With r²SCAN+rVV10, we obtain for non-crystalline SbSe₃ (remark: this method failed its lab check; its conductivities tend to be low) an Allen-Feldman thermal conductivity at 300 K of 0.151 W/m-K and a heat diffusivity at 300 K of 0.114 mm²/s.
Calculations on paraelectric BaAl₂O₄(0001) covered by orthorhombic GeS(100) with r²SCAN+rVV10 yield a work of separation of 0.77 J/m², a shortest interatomic distance across the interface of 1.91 Å and an interface dipole potential of 2.84 eV.